At the DFT (r2SCAN) level, Ti4AlN2S (P-6m2) shows a reflectance (450 nm) of 51 %, a reflectance (550 nm) of 55 %, a reflectance (633 nm) of 53 % and a reflectance (650 nm) of 53 %.

According to r²SCAN+rVV10, GaSiO3 (P21) has a bulk modulus of 31 GPa.

According to EAM (force field), NiW (Cmcm) has a lowest optical phonon at the zone centre (negative if imaginary) of 38.46 cm⁻¹.

At the the RPA on formation and cohesion (on r²SCAN's orbitals) level, In8Mg (I4/mmm) (remark: from fcc In) shows a formation energy by the RPA of -0.01 eV per atom.

At the r²SCAN and r²SCAN+rVV10 level, AgYTeS (R-3m) shows a highest polar longitudinal frequency of 308 cm-1.

At the DFT (r2SCAN) level, HgMgTe2 (Amm2) shows a formation energy of -0.61 eV per atom.

At the r²SCAN with HSE06 band edges level, Mo on Al's site in wurtzite AlN (P63mc) shows a transition level above valence band (+3/+2) of 1.26 eV, a transition level below conduction band (+3/+2) of 4.34 eV, a transition level above valence band (+2/+1) of 1.82 eV, a transition level below conduction band (+2/+1) of 3.78 eV, a transition level above valence band (+1/0) of 3.98 eV and a transition level below conduction band (+1/0) of 1.62 eV.

At the DFT (r2SCAN) level, caesium hexafluoroiridate(IV) (Cs2IrF6) (P-3m1) shows a nearest neighbours (Ir–F) of 1.95 Å and a nearest neighbours (Cs–F) of 3.15 Å.

At the DFT (r2SCAN) level, Cu3V4O12 (Im-3) shows a formation energy of -1.96 eV per atom.

At the r²SCAN+rVV10 with HSE06 band edges level, a WTeS/MoTeS heterobilayer (remark: this method failed a lab check: barrier for holes) shows a hole barrier from the lower sheet into the upper of -0.161 eV.

According to DFT (PBEsol), CsAg2Cl3 (Immm) has a lowest optical phonon at the zone centre (negative if imaginary) of 28.86 cm⁻¹.

According to r²SCAN+U, GaUCl5 (C2/c) has an energy above hull of 160 meV/atom and a density of 3.41 g/cm³.

According to DFT (r2SCAN), Al5Au3Y2 (Cmc21) has an electrons per atom (filled shells, Y 4d) of 2.3, a band centre from the Fermi level (filled shells, Y 4d) of -2.59 eV, an electrons per atom (filled shells, Au 5d) of 9.5, a band centre from the Fermi level (filled shells, Au 5d) of -5.86 eV, an electrons per atom (filled shells, Al 3p) of 2.3 and a band centre from the Fermi level (filled shells, Al 3p) of -3.38 eV.

According to r²SCAN with HSE06 band edges, nitrogen at the oxygen position in zinc metagermanate ilmenite has an emission width at 300 K (hole capture at charge -1) of 0.60 eV.

At the PBEsol+DMFT level, Ir4NiSi2 (R-3m) (+1.5% biaxial strain in the (0001) plane) shows a largest lasting moment of a d shell in the paramagnet of 0.220 μB, a largest instantaneous moment of a d shell of 1.045 μB and a mass enhancement of the quasiparticles of 1.253.

According to HSE06 + SOC, hole carriers in SnAg2BaSe3S (P1) has a Seebeck coefficient at 300 K (doping 1e+18 per cm³) of 374 μV/K, a Seebeck coefficient at 300 K (doping 1e+19 per cm³) of 187 μV/K and a Seebeck coefficient at 300 K (doping 1e+20 per cm³) of 57 μV/K.

At the DFT (r2SCAN) level, Bi2DyNa3S6 (C2/m) shows an electron mass (along b) of 0.41 m_e, an electron mass (along a) of 0.41 m_e and an electron mass (normal to the ab plane) of 24 m_e.

According to r²SCAN+rVV10, a (010)-oriented CaBa2As2 surface (Ibam) has a surface ionization energy of 3.21 eV.

According to DFT (r2SCAN), Sc5Ge3 (P63/mcm) has a resistivity rise at 300 K of 0.38 % per K, a resistivity at 77 K of 11 μΩ cm, a resistivity of 8nm wire along best of three axes at 300 K of 110 μΩ cm, a current weighted mean free path at 300 K of 4.7 nm, a Drude lifetime at 300 K of 19 fs and an electronic thermal conductivity by Wiedemann Franz at 300 K of 8.5 W/(m K).

According to DFT (r2SCAN), GaNbMn2 (P4/mmm) has an electrons per atom (filled shells, Ga 4p) of 2.7 and a band centre from the Fermi level (filled shells, Ga 4p) of -3.21 eV.

At the DFT (r2SCAN) level, Ga2Ta3Hf (Fmm2) shows a volume of 17.3 Å³ per atom.

At the DFT (r2SCAN) level, Y2SiO4(CO3) (P-1) shows a mean phonon frequency (Y) of 186 cm-1, a mean phonon frequency (Si) of 593 cm-1, a mean phonon frequency (C) of 1017 cm-1 and a mean phonon frequency (O) of 505 cm-1.

At the DFT (r2SCAN) level, Fe2Ho2Si2C (C2/m) shows a nearest neighbours (Fe–C) of 1.79 Å, a nearest neighbours (Fe–Si) of 2.29 Å and a nearest neighbours (Ho–C) of 2.55 Å.

At the PBEsol + SOC level, Sc2AsTe (P63/mmc) shows a resistivity at 300 K (a) of 17 μΩ cm and a resistivity at 300 K (c) of 150 μΩ cm.